| formula | space group | method | lattice parameter a [angstrom] | b [angstrom] | c [angstrom] | interaxial angle β [deg] |
|---|---|---|---|---|---|---|
| monoclinic TlAsSe2 | P21/c | r2SCAN meta-GGA | 6.363 | 24.209 | 12.725 | 108.54 |